DFT results

We ran r2SCAN+rVV10 on Fr2AuO2 (I4/mmm) and found that its saturation magnetic polarisation Js is 0.083 T and its P(EF) is -100 %. When monoclinic La13Gd3O24 (C2, #5) is calculated with r2SCAN, the saturation magnetic polarisation Js is 0.11 T. We ran r2SCAN on rhombohedral Mn3VS6 (R3, #146) and found that its saturation magnetic polarisation Js is 0.92 T and its P(EF) is 100 %. We ran r2SCAN on orthorhombic ScNb3Ru4 (Pmmm, #47) and found that its saturation magnetic polarisation Js is 0.047 T and its P(EF) is 41 %. When monoclinic LiZrCl4 (P2/m, #10) is calculated with r2SCAN+rVV10, the saturation magnetic polarisation Js is 0.016 T and the P(EF) is 52 %. When SrPuO2(SeO3)2 (P-1) is calculated with r2SCAN+U, the saturation magnetic polarisation Js is 0.12 T. When tetragonal YZrP (I4/mmm, #139) is calculated with r2SCAN, the saturation magnetic polarisation Js is 0.083 T and the P(EF) is -25 %. We ran r2SCAN+U+rVV10 on orthorhombic Li5MnI8 (Cmmm, #65) and found that its saturation magnetic polarisation Js is 0.11 T and its P(EF) is 100 %. When rhombohedral Li4Sc3PuSe8 (R-3m, #166) is calculated with r2SCAN, the saturation magnetic polarisation Js is 0.17 T. We ran r2SCAN on tetragonal Rb4BiPu3O12 (I4/mmm, #139) and found that its saturation magnetic polarisation Js is 0.18 T. We ran r2SCAN on triclinic NaCeP2S6 (P-1, #2) and found that its saturation magnetic polarisation Js is 0.049 T. When hexagonal Sr2In (P-62m, #189) is calculated with r2SCAN, the saturation magnetic polarisation Js is 0.060 T and the P(EF) is -46 %. We ran r2SCAN+U on Y2CoCrO6 (P21/c) and found that its saturation magnetic polarisation Js is 0.33 T. When MnRh4Al3 (I4/mmm) is calculated with r2SCAN, the saturation magnetic polarisation Js is 0.50 T and the P(EF) is 14 %. When rhombohedral YHf3Fe8 (R3m, #160) is calculated with r2SCAN, the saturation magnetic polarisation Js is 0.94 T and the P(EF) is 5 %. When tetragonal MnNi6In (P4/mmm, #123) is calculated with r2SCAN, the saturation magnetic polarisation Js is 0.80 T and the P(EF) is -26 %.